Simulation summary

1. ordered Hf₀.₅Zr₂.₅N₂ (C2/m, monoclinic), helium at an interstitial site: r²SCAN binding energy of one added He atom -2.40 eV, volume that one added He atom takes up 4.4 Å³, change of the cell's net moment with one He atom added 0.00 μB
2. Y₃IrPd₃ (R3̄, rhombohedral), helium at an interstitial site: r²SCAN (remark: in a cell of 14 atoms) binding energy of one added He atom -1.95 eV, volume that one added He atom takes up 7.3 Å³